First-principles data

pinchite (Hg5O4Cl2) was studied in r²SCAN, where its energy of formation equals -0.5 eV per atom.
Within r²SCAN, Ga2InPd8 [#71] is found to have a colour CIELAB (L*) of 83, a colour CIELAB (a*) of -2, a colour CIELAB (b*) of 2 and a colour CIELAB (C*) of 3.
XeBr2 [#26] was studied in r²SCAN+rVV10, where its net moment equals 0.0 μB per atom.
Zn on Cu's site in LiCuCO3 [P21/c] was studied in r²SCAN with HSE06 band edges, where its transition level above valence band (+1/0) equals 1.73 eV, its transition level below conduction band (+1/0) equals 1.83 eV, its transition level above valence band (0/-1) equals 2.04 eV and its transition level below conduction band (0/-1) equals 1.53 eV.
Within r²SCAN+rVV10, amorphous S0.54Ge0.32Sn0.14 (remark: a learned potential made the glass) is found to have a mean Born charge (Ge) of 2.41 e, a mean Born charge (S) of -2.24 e and a mean Born charge (Sn) of 3.16 e.
HgMgTl2Cl6 [#14] was studied in r²SCAN+rVV10, where its volume equals 26 Å³ per atom.
Mo2CuBiO8 [#1] was studied in r²SCAN shifted to the HSE06 gap+SOC, where its refractive index at 589 nm (at 11° from c) equals 2.57, its refractive index at 589 nm (nearly perpendicular to the bc plane) equals 3.30 and its refractive index at 589 nm (at 31° from b) equals 3.62.
Within GGA-PBEsol, Bi2HoO4Cl [#123] is found to have a calculated band gap of 0.3 eV.